Simulation summary

* Be4TeSe3 (Pmn21): a search for surface states (r2SCAN) (remark: may differ on a face or cut of like energy) calculated part of the gap that surface states fill 0.28 eV, calculated reach of filled surface states into the gap 0.00 eV, calculated reach of empty surface states into the gap 0.28 eV